Calculated properties

[MACE-MPA-0 (machine-learned potential)] YScTaNbO₈ (space group P2): unit cell volume = 151.6 Å³, number of formula units Z = 1